a-Al0.65Sc0.29Si0.06O1.53 by HSE06 hybrid DFT (remark: a learned potential made the glass) → calculated electronic gap counting tail states 5.502 eV
KVCl6(301) slab [I-4] by r2SCAN+rVV10 → surface energy 0.15 J/m2
CdLa2PbO6 [R3] by DFT-LDA → atomic volume 14.6 A^3/atom
MgZn2Te3 [Cc] by r2SCAN+rVV10 → bulk modulus B 47 GPa
AcZnAsO(100) slab [P4/nmm], 8.3-Å-thick slab by HSE06 hybrid DFT → surface ionization energy 3.95 eV
Th3P4-type La3S4 by BEEF-vdW → formation enthalpy -2.22 eV/atom; vs experiment: formation enthalpy = -401 kcal/mol, or -2.48 eV/atom (298 K)
CaLaO(BO3) [Pnma] by r2SCAN meta-GGA → 2p orbital population per O atom (occupied states) 5.0, occupied O 2p band centre relative to the VBM -2.11 eV
Ca2AgCuS2F2 [P-4m2] by GW (G0W0 from PBE) → E_onset (α = 10 μm⁻¹) 3.927 eV, reflectance (589 nm) 17.68 %, index of refraction at 589 nm 2.451, extinction coefficient at 589 nm 0.009, index of refraction at 193 nm 2.060, extinction coefficient at 193 nm 1.661
ordered BeTe0.5Se0.5 [I-42d], 300 K by r2SCAN meta-GGA → κph ∥ a 42 W m⁻¹ K⁻¹, lattice thermal conductivity κl in the b direction 42 W m⁻¹ K⁻¹, phonon thermal conductivity parallel to c 43 W m⁻¹ K⁻¹
RbLiScBr5 [C2/c] by HSE06 hybrid DFT → calculated lowest direct bandgap 4.29 eV, calculated Eg^SOC 4.21 eV
ScPt0.75Co0.25Si [Pnma], random substitutional alloy by r2SCAN meta-GGA → mean magnitude of ms(Co) inside atomic spheres 1.01 μB
Ba2NpRuO6 [Fm-3m] by HSE06 hybrid DFT → calculated lowest direct bandgap 1.34 eV